DFT results

[rev-vdW-DF2] GeSb2Se4, neutral Se vacancy (site 2 of 4) in a sheet, 28-atom cell (remark: doubtful): valence band maximum below the vacuum level = 5.0 eV
[PBE+D3(BJ)] monoclinic W₂S₃Se (space group #8), isolated sheet, 3L (remark: doubtful): valence band maximum below the vacuum level = 5.5 eV
[PBE] trigonal Ga₂AsSb (space group #156), (11-20)-oriented surface, film thickness 8.4 Å: valence band maximum below the vacuum level = 4.9 eV
[PBE] trigonal CdHgTe₂ (space group #156), (11-20)-oriented surface, film thickness 4.6 Å: valence band maximum below the vacuum level = 5.3 eV
[PBEsol] tetragonal BaLiTeF (space group #129), (100)-oriented surface, film thickness 4.5 Å: valence band maximum below the vacuum level = 4.8 eV
[PBE0@PBE] orthorhombic ZrGeTe₄ (space group #36), (110)-oriented surface, film thickness 7.7 Å: valence band maximum below the vacuum level = 5.4 eV
[r2SCAN] WSe2, sheet, two layers, turned 180°, Se over a hollow: valence band maximum below the vacuum level = 5.3 eV
[PBE] MoSSe, neutral S vacancy in a sheet, 36-atom cell (remark: doubtful): valence band maximum below the vacuum level = 5.0 eV